DFT results

[HSE06+BSE] GaHgF5 in Immm, orthorhombic: E_B of the lowest-lying direct exciton = 1.169 eV, refractive index at 589 nm including excitonic effects = 1.618